DFT results

DFT-r2SCAN run on Ga2RhHf5 (I4/mcm, no. 140) finished: shear modulus = 51 GPa, Young's modulus = 135 GPa
DFT-r2SCAN run on BaZrAs2O8 (C2/m, no. 12) finished: shear modulus = 32.5 GPa, Young's modulus = 80.6 GPa, Poisson ratio = 0.24, density = 4.37 g/cm³, hydrostatic bulk modulus = 42.3 GPa, universal anisotropy index = 1.3
r2SCAN+rVV10 run on CdHg2TeSe2 (Cmc2_1, no. 36) finished: shear modulus = 12.6 GPa, Young's modulus = 34.8 GPa, Poisson ratio = 0.38, density = 7.20 g/cm³, hydrostatic bulk modulus = 48.7 GPa, universal anisotropy index = 0.34
DFT-r2SCAN run on Al3AuNi2Zr3 (P-62m, no. 189) finished: shear modulus = 69.3 GPa, Young's modulus = 179 GPa, Poisson ratio = 0.29, density = 7.34 g/cm³, hydrostatic bulk modulus = 144 GPa, universal anisotropy index = 0.46
DFT-r2SCAN run on YBiB2O6 (R-3, no. 148) finished: shear modulus = 52.7 GPa, Young's modulus = 140 GPa, Poisson ratio = 0.33, density = 5.54 g/cm³, hydrostatic bulk modulus = 133 GPa, universal anisotropy index = 1.3
DFT-r2SCAN run on Ni21Ca2B6 (Fm-3m, no. 225) finished: shear modulus = 82.5 GPa, Young's modulus = 218 GPa, Poisson ratio = 0.32, density = 7.77 g/cm³, hydrostatic bulk modulus = 201 GPa, universal anisotropy index = 0.02
r2SCAN+U run on TiScO3 (R-3, no. 148) finished: shear modulus = 58 GPa, Young's modulus = 158 GPa
r2SCAN+U run on WO3 (Pm-3m) finished: shear modulus = 138 GPa, Young's modulus = 352 GPa
DFT-r2SCAN run on InNaSe (Cmcm, no. 63) finished: shear modulus = 15 GPa, Young's modulus = 38 GPa
DFT-r2SCAN run on SnGaV4N2 (P-6m2, no. 187) finished: shear modulus = 68.6 GPa, Young's modulus = 173 GPa, Poisson ratio = 0.26, density = 6.80 g/cm³, hydrostatic bulk modulus = 121 GPa, universal anisotropy index = 0.18
r2SCAN+rVV10 run on La3N2 (P-3m1, no. 164) finished: shear modulus = 17.6 GPa, Young's modulus = 48.3 GPa, Poisson ratio = 0.37, density = 6.42 g/cm³, hydrostatic bulk modulus = 61.2 GPa
DFT-r2SCAN run on Bi3Sr5O (I4/mcm, no. 140) finished: shear modulus = 24 GPa, Young's modulus = 59 GPa
DFT-r2SCAN run on perovskite IrSrO3 finished: shear modulus = 65 GPa
DFT-r2SCAN run on SnPd9Ir2Co8 (P4/mmm, no. 123) finished: shear modulus = 62 GPa, Young's modulus = 168 GPa
DFT-r2SCAN run on BaNiGe (Pnma) finished: shear modulus = 22 GPa, Young's modulus = 57 GPa
r2SCAN+rVV10 run on Li2SrSiSe4 (I-42m) finished: shear modulus = 23 GPa, Young's modulus = 57 GPa
DFT-r2SCAN run on Cu2PdY8 (C2/m, no. 12) finished: shear modulus = 19.0 GPa, Young's modulus = 51.0 GPa, Poisson ratio = 0.34, density = 5.43 g/cm³, hydrostatic bulk modulus = 52.4 GPa, universal anisotropy index = 2.4
DFT-r2SCAN run on Sc2ZrN2 (R-3m) finished: shear modulus = 61.9 GPa, Young's modulus = 162 GPa, Poisson ratio = 0.30, density = 4.80 g/cm³, hydrostatic bulk modulus = 136 GPa, universal anisotropy index = 4.8
DFT-r2SCAN run on AlReGe (P4/nmm, no. 129) finished: shear modulus = 161 GPa, Young's modulus = 383 GPa
DFT-r2SCAN run on H-phase AlTi2C finished: shear modulus = 124 GPa, Young's modulus = 289 GPa; vs experiment: shear modulus 116 GPa (ceramic), Young's modulus 277.6 GPa (polycrystal, 298 K, resonant ultrasound spectroscopy)
r2SCAN+rVV10 run on In4BiTe3 (I4/mmm, no. 139) finished: shear modulus = 22.3 GPa, Young's modulus = 58.2 GPa, Poisson ratio = 0.31, density = 7.35 g/cm³, hydrostatic bulk modulus = 50.5 GPa, universal anisotropy index = 0.66
r2SCAN+rVV10 run on GeC6As2H18Cl4 (P21/c) finished: shear modulus = 6 GPa, Young's modulus = 16 GPa
r2SCAN+U run on Mo2O3 (R-3c, no. 167) finished: shear modulus = 59 GPa, Young's modulus = 161 GPa
DFT-r2SCAN run on Pt3Nb2S8 (Pbam, no. 55) finished: shear modulus = 25.4 GPa, Young's modulus = 61.1 GPa, Poisson ratio = 0.20, density = 6.36 g/cm³, hydrostatic bulk modulus = 29.3 GPa, universal anisotropy index = 2.0
DFT-r2SCAN run on FeRh5Ga4 (R-3m) finished: shear modulus = 85 GPa, Young's modulus = 225 GPa
DFT-r2SCAN run on Sn8Ir6Fe4Ta7Ti (P-42_1m, no. 113) finished: shear modulus = 81 GPa, Young's modulus = 211 GPa
DFT-r2SCAN run on Nb4GeB (P4/mcc, no. 124) finished: shear modulus = 126 GPa, Young's modulus = 314 GPa, Poisson ratio = 0.25, density = 8.20 g/cm³, hydrostatic bulk modulus = 206 GPa, universal anisotropy index = 0.12
r2SCAN+rVV10 run on Bi4Pd3La3 (I-43d, no. 220) finished: shear modulus = 22.5 GPa, Young's modulus = 61.4 GPa, Poisson ratio = 0.37, density = 9.94 g/cm³, hydrostatic bulk modulus = 75.9 GPa, universal anisotropy index = 0.02
DFT-r2SCAN run on NiFeTa2Ge2 (Pmn2_1, no. 31) finished: shear modulus = 84 GPa, Young's modulus = 222 GPa
DFT-r2SCAN run on Y2AsO (R-3m, no. 166) finished: shear modulus = 59 GPa, Young's modulus = 149 GPa
DFT-r2SCAN run on Lu4Hf3O12 (P-1) finished: shear modulus = 83 GPa, Young's modulus = 217 GPa
DFT-r2SCAN run on AlPd5Zr (P4/mmm, no. 123) finished: shear modulus = 68.2 GPa, Young's modulus = 180 GPa, Poisson ratio = 0.32, density = 9.63 g/cm³, hydrostatic bulk modulus = 165 GPa, universal anisotropy index = 0.25